First-principles data

Crystal  Space group  Theory  Result
Ag2 O7 Sr1 Ta2  No. 12  DFT-r2SCAN  unit cell volume 340.8 Å³; number of formula units Z 2
rock salt YN  No. 225  DFT-HSE06  cell volume V (8 atoms) 116.3 Å³; volume per atom 14.54 Å³
Ge3 N8 Si1 Sn2  No. 160  DFT-PBEsol  volume of the conventional unit cell (hexagonal axes) 452.6 Å³; number of atoms in the cell 42; volume per atom 10.78 Å³
SrGeTeO6  P312  DFT-r2SCAN  conventional cell volume 121.6 Å³; number of atoms in the cell 9; volume per atom 13.51 Å³
Mo5 Nb1  No. 65  DFT-r2SCAN  volume of the unit cell (Z = 2) 191.8 Å³; volume per atom 15.98 Å³
B4 Fe5 Mn2 Ni1  No. 6  DFT (LDA)  volume of the unit cell 99.35 Å³; number of atoms in the cell 12
MoB2  P63/mmc  PET-OMAD-S (machine-learned potential)  cell volume V (6 atoms) 55.87 Å³
Cr1 N1 Zr2  No. 166  DFT-r2SCAN  unit cell volume (hexagonal axes) 201.7 Å³; number of formula units Z 3
Cd2 S3 Se3 Zn4  No. 156  DFT-r2SCAN  unit cell volume (Z = 1) 275.7 Å³
SmLuO2(O2)  Cm  DFT-r2SCAN  unit cell volume 155.9 Å³; number of atoms in the cell 12
CaLa2Ni6Pt3  R-3m  DFT-r2SCAN  conventional cell volume (hexagonal axes, 36 atoms) 584.3 Å³
orange HgI2  No. 141  HSE06+D3  unit cell volume (Z = 16) 2022 Å³